DFT results

Formula; Symmetry; Theory; Result
monoclinic strontium nickel oxide (SrNi2O4); P21/m; r2SCAN+U and HSE06; "high-frequency dielectric constant ε∞ 5.21; vibrational part of the static dielectric constant 5.53; real part of the refractive index 2.28; linear birefringence 0.555; electronic zero-frequency reflectivity R(0) 0.153; αe 11.7 Å³ per formula unit"
tetragonal AlCuSiSe4; I-4; DFT-r2SCAN; "high-frequency dielectric constant ε∞ 6.59; vibrational part of the static dielectric constant 1.99; real part of the refractive index 2.57; linear birefringence 0.044; electronic zero-frequency reflectivity R(0) 0.193; αe 25.3 Å³ per formula unit"
Mg3ZnO4; R-3m; DFT-HSE06; "high-frequency dielectric constant ε∞ 3.27; real part of the refractive index 1.81; linear birefringence 0.013; electronic zero-frequency reflectivity R(0) 0.083; αe 7.73 Å³ per formula unit"
triclinic silver phosphide (AgP15); P-1; r2SCAN and r2SCAN+rVV10; "high-frequency dielectric constant ε∞ 10.1; vibrational part of the static dielectric constant 0.54; real part of the refractive index 3.17; linear birefringence 0.680; electronic zero-frequency reflectivity R(0) 0.271; αe 58.2 Å³ per formula unit"